Computed values

Calculations on LaRh$_{2}$As (space group No. 63) with r2SCAN yield an elastic modulus c$_{44}$ of 49.4 GPa, an elastic modulus c$_{55}$ of 71.2 GPa and an elastic modulus c$_{66}$ of 44.2 GPa.
Calculations on LaPtGa$_{2}$ (space group No. 63) with r2SCAN yield a volume per atom of 21.3 Å³/atom.
Calculations on V$_{11}$Mn (space group No. 71) with optPBE-vdW yield a volume per atom of 13.2 Å³/atom.
Calculations on AgCu$_{2}$SbTe$_{4}$ (space group No. 121) (at a pressure of 2 GPa) with PET-OMat-S (machine-learned potential) yield a lowest zone-centre optic mode frequency (negative when imaginary) of 30.64 cm-1.
With HISS, we obtain for BeB$_{2}$C$_{2}$ (space group No. 58) a calculated E$_{g}$^dir of 3.070 eV.
Calculations on ZrMo$_{2}$Al$_{4}$ (space group No. 139) with r2SCAN yield an electric field gradient V$_{zz}$ at Zr of 1.78 ×10²¹ V/m², an asymmetry parameter η of the Zr EFG tensor of 0.00, a size of the Zr NMR quadrupolar coupling C$_{Q}$ of 7.56 MHz, a highest ν$_{NQR}$(Zr) of 2.27 MHz, an electric field gradient V$_{zz}$ at Mo of -11.0 ×10²¹ V/m² and an asymmetry parameter η of the Mo EFG tensor of 0.00.
With r²SCAN+U, we obtain for Pb$_{2}$TiVO$_{6}$ (space group No. 107) a Néel temperature of 10 K, a mean-field transition temperature T$_{MF}$ of 24 K, a Curie-Weiss temperature θ$_{CW}$ of -20 K, a magnon band width of 13 meV and a max. magnon speed of 7.3 km s⁻¹.
Calculations on DyPtP (space group P-6m2) with r2SCAN yield a reflectivity at 450 nm of 36 %, a reflectivity at 550 nm of 41 %, a reflectivity at 633 nm of 47 % and a reflectivity at 650 nm of 47 %.
Calculations on CsRb3Cd4O2Te4 (space group P1) with r2SCAN yield a calculated E$_{g}$^dir of 1.926 eV.
With r2SCAN, we obtain for MgHfCu$_{2}$Ga$_{2}$ (space group No. 164) a room-temperature resistivity of 13.2 micro-ohm cm.
Calculations on Li$_{3}$PaI$_{2}$Cl$_{6}$ (space group No. 12) with r²SCAN+rVV10 yield a DOS effective mass m$_{d}$* of the conduction band of 26 m_e, an effective density of states at the conduction band edge at 300 K of 3.2e+21 cm^-3, an energy separation between the two lowest conduction bands of 0.24 eV, a m$_{h}$ of 6.5 m_e, a hole density-of-states effective mass of 7.8 m_e and an effective density of states at the valence band edge at 300 K of 5.5e+20 cm^-3.
With r2SCAN, we obtain for Mo$_{3}$CoB$_{3}$ (space group No. 63) an electric field gradient V$_{zz}$ at Co of 2.94 ×10²¹ V/m², an asymmetry parameter η of the Co EFG tensor of 0.53, a size of the Co NMR quadrupolar coupling C$_{Q}$ of 29.8 MHz and a highest ν$_{NQR}$(Co) of 6.20 MHz.
Calculations on Ni4PtZn3 (space group Pmma) with r2SCAN yield a calculated E$_{g}$^SOC of 0.00 eV.
Calculations on Ca2MgPd4Sn3 (space group P-4m2) with r2SCAN yield a volume per atom of 21.9 Å³/atom.
With HSE06, we obtain for Cd$_{3}$BeTe$_{4}$ (space group No. 121) a calculated direct gap E$_{g}$^dir of 2.07 eV, a calculated E$_{g}$^SOC of 1.77 eV and a calculated minimum direct band gap with spin-orbit coupling of 1.77 eV.
With r2SCAN, we obtain for NbAuAl (space group I4mm) a size of the Al NMR quadrupolar coupling C$_{Q}$ of 3.69 MHz and a highest ν$_{NQR}$(Al) of 1.11 MHz.
Calculations on C$_{2}$H$_{12}$O$_{4}$S (space group No. 14) with r²SCAN+rVV10 yield a K$_{0}$ of 12 GPa.
Calculations on Mg$_{8}$Au$_{6}$Al (space group No. 148) with r2SCAN yield a reflectivity at 450 nm of 64 %, a reflectivity at 550 nm of 66 %, a reflectivity at 633 nm of 64 % and a reflectivity at 650 nm of 64 %.
Calculations on the Bi 4f core level of laitakarite (Bi4Se3) (space group R-3m) (reference: bismuth, in space group 166) with r2SCAN yield a binding energy below the Fermi energy of 157.36 eV, a chemical shift of the core level of 0.36 eV, an initial-state contribution to the core-level shift of 0.38 eV and a final-state contribution to the core-level shift of -0.02 eV.
With r²SCAN shifted to the HSE06 gap, we obtain for RbLuZnO$_{3}$ (space group No. 63) a photon energy at which the direct absorption coefficient reaches 1 μm⁻¹ of 4.46 eV, a calculated onset–gap separation (E$_{onset}$ − E$_{gap}$) of 0.12 eV, a photon energy at which the direct absorption coefficient reaches 10 μm⁻¹ of 5.59 eV, an optical absorption coefficient for vertical transitions at a wavelength of 589 nm of 0.00 per μm and an ideal solar cell efficiency for a 0.5 μm thick absorber with direct absorption only of 0.0 %.
With r²SCAN+SOC, we obtain for LaNi$_{2}$In (space group No. 166) a volume per atom of 20.1 Å³/atom.
With r²SCAN0, we obtain for alpha-Zn$_{2}$V$_{2}$O$_{7}$ (-1% strain applied along the [001] axis) a calculated electronic band gap of 5.27 eV.
With r²SCAN+rVV10, we obtain for K$_{2}$MnGeSe$_{4}$ (space group No. 121) an energy above the convex hull of 0.0 meV/atom, a cohesive energy (E$_{coh}$) of 3.53 eV/atom and a density of 4.14 g/cm^3.
With r²SCAN+U, we obtain for SrMn(AsO$_{4}$)$_{2}$ (space group No. 12) a modulus of elasticity in shear of 49.0 GPa, an elastic modulus (E) of 119 GPa, a Poisson ratio (ν) of 0.22, a density of 4.43 g/cm^3, a B of 62.2 GPa and an elastic anisotropy index Aᵁ of 0.92.